Simulation summary

Within r²SCAN+rVV10, Nb2 O3 V1 [P4/mmm, No. 123] (remark: the magnetic order is undecided) is found to have a net magnetic moment of 0.00 μB per atom.
Within r²SCAN+U, Mn1 O2 Te1 [R-3m, No. 166] is found to have a field gradient Vzz (O) of 4.28 ×10²¹ V/m², a field gradient's asymmetry (O) of 0.01, a quadrupole coupling size (O) of 2.65 MHz and a highest NQR line (O) of 0.794 MHz.
GeV3C3Sn [Amm2] was studied in OFR2, where its density of states within about 0.2 eV of the Fermi level equals 0.624 states/eV per atom.
Within r²SCAN with HSE06 band edges, interstitial H in Cd1 Cu2 Ge1 S2 Te2 [C2, No. 5] is found to have a unpaired electrons (charge +1) of 0.00 and a unpaired electrons (charge 0) of 1.